Task: estimate the r²SCAN result for Ir1 Ni5 Rh4 (space group C2/m).
Answer: energy above hull (E_hull) 39 meV per atom, cohesive energy (E_coh) 5.19 eV/atom, total density of states (TDOS) at E_F 1.05 per eV per atom, unrenormalised electronic heat capacity coefficient 24.7 mJ/(mol K²), theoretical density 12 g/cc and formation energy with SOC 0.026 eV/atom

Q: What does r²SCAN give for B2 Co1 Fe5 Sc2 (space group P4/mbm)?
A: The energy above hull (E_hull) is 177 meV per atom, the cohesive energy (E_coh) is 5.05 eV/atom, the total density of states (TDOS) at E_F is 0.69 per eV per atom, the unrenormalised electronic heat capacity coefficient is 16.3 mJ/(mol K²) and the theoretical density is 6.42 g/cc.

Task: estimate the r²SCAN result for Ga2 Si1 Sr2 (space group C2/m).
Answer: energy above hull (E_hull) 58 meV per atom, cohesive energy (E_coh) 3.32 eV/atom, total density of states (TDOS) at E_F 0.30 per eV per atom, unrenormalised electronic heat capacity coefficient 3.55 mJ/(mol K²) and theoretical density 4.29 g/cc

Task: estimate the r²SCAN result for Cu1 Mg14 Y1 (space group P-6m2).
Answer: energy above hull (E_hull) 75 meV per atom, cohesive energy (E_coh) 1.97 eV/atom, total density of states (TDOS) at E_F 0.44 per eV per atom, unrenormalised electronic heat capacity coefficient 16.5 mJ/(mol K²) and theoretical density 2.27 g/cc

Q: What does r²SCAN give for Sc3Ru2Au (space group P4/mmm)?
A: The energy above hull (E_hull) is 0.0 meV per atom, the cohesive energy (E_coh) is 5.43 eV/atom, the total density of states (TDOS) at E_F is 0.39 per eV per atom, the unrenormalised electronic heat capacity coefficient is 5.52 mJ/(mol K²), the theoretical density is 8.58 g/cc and the formation energy with SOC is -0.759 eV/atom.

Q: What does r²SCAN give for As2 C2 Nb1 V3 (space group P3m1)?
A: The energy above hull (E_hull) is 41 meV per atom, the cohesive energy (E_coh) is 5.81 eV/atom, the total density of states (TDOS) at E_F is 0.51 per eV per atom, the unrenormalised electronic heat capacity coefficient is 9.52 mJ/(mol K²) and the theoretical density is 7.00 g/cc.

Task: estimate the r²SCAN+U result for Pu3F8 (space group Pm-3m).
Answer: energy above hull (E_hull) 89 meV per atom, total density of states (TDOS) at E_F 0.75 per eV per atom, unrenormalised electronic heat capacity coefficient 19.6 mJ/(mol K²), theoretical density 7.77 g/cc and Fermi-level DOS including spin-orbit effects 0.75 per eV per atom

Task: estimate the r²SCAN+rVV10 result for Hg1 Pd2 Rb2 (space group R-3m).
Answer: energy above hull (E_hull) 9 meV per atom, cohesive energy (E_coh) 2.40 eV/atom, total density of states (TDOS) at E_F 0.42 per eV per atom, unrenormalised electronic heat capacity coefficient 5.00 mJ/(mol K²), theoretical density 5.01 g/cc and formation energy with SOC -0.155 eV/atom

Task: estimate the r²SCAN result for Au2 Ba8 Ir1 Zn1 (space group P2/m).
Answer: energy above hull (E_hull) 34 meV per atom, cohesive energy (E_coh) 3.01 eV/atom, total density of states (TDOS) at E_F 0.66 per eV per atom, unrenormalised electronic heat capacity coefficient 18.6 mJ/(mol K²), theoretical density 5.04 g/cc and formation energy with SOC -0.355 eV/atom

Q: What does r²SCAN give for Cu1 Pd4 Te1 (space group Cmcm)?
A: The energy above hull (E_hull) is 46 meV per atom, the cohesive energy (E_coh) is 3.94 eV/atom, the total density of states (TDOS) at E_F is 0.62 per eV per atom, the unrenormalised electronic heat capacity coefficient is 8.70 mJ/(mol K²), the theoretical density is 10.96 g/cc and the formation energy with SOC is -0.171 eV/atom.

Task: estimate the r²SCAN result for Ca3 In1 (space group P6_3/mmc).
Answer: energy above hull (E_hull) 29 meV per atom, cohesive energy (E_coh) 2.52 eV/atom, total density of states (TDOS) at E_F 0.31 per eV per atom, unrenormalised electronic heat capacity coefficient 2.96 mJ/(mol K²) and theoretical density 2.86 g/cc

Q: What does r²SCAN give for Al13 Fe2 (space group P-1)?
A: The energy above hull (E_hull) is 80 meV per atom, the cohesive energy (E_coh) is 3.78 eV/atom, the total density of states (TDOS) at E_F is 0.37 per eV per atom, the unrenormalised electronic heat capacity coefficient is 13.1 mJ/(mol K²) and the theoretical density is 3.44 g/cc.

Task: estimate the r²SCAN result for Ir3 La4 Ni1 (space group Pmm2).
Answer: energy above hull (E_hull) 28 meV per atom, cohesive energy (E_coh) 5.88 eV/atom, total density of states (TDOS) at E_F 0.44 per eV per atom, unrenormalised electronic heat capacity coefficient 8.32 mJ/(mol K²), theoretical density 10.38 g/cc and formation energy with SOC -0.632 eV/atom

Task: estimate the r²SCAN result for YCrSb3 (space group Pbcm).
Answer: energy above hull (E_hull) 72 meV per atom, cohesive energy (E_coh) 3.60 eV/atom, total density of states (TDOS) at E_F 0.39 per eV per atom, unrenormalised electronic heat capacity coefficient 4.65 mJ/(mol K²), theoretical density 6.90 g/cc and formation energy with SOC -0.547 eV/atom

Task: estimate the r²SCAN result for C3 S3 Sc2 Zr4 (space group C2/c).
Answer: energy above hull (E_hull) 17 meV per atom, cohesive energy (E_coh) 6.76 eV/atom, total density of states (TDOS) at E_F 0.37 per eV per atom, unrenormalised electronic heat capacity coefficient 10.6 mJ/(mol K²) and theoretical density 5.27 g/cc

Task: estimate the r²SCAN result for Ca3RuN3 (space group P63/m).
Answer: energy above hull (E_hull) 63 meV per atom, cohesive energy (E_coh) 4.66 eV/atom, total density of states (TDOS) at E_F 0.20 per eV per atom, unrenormalised electronic heat capacity coefficient 3.29 mJ/(mol K²) and theoretical density 3.80 g/cc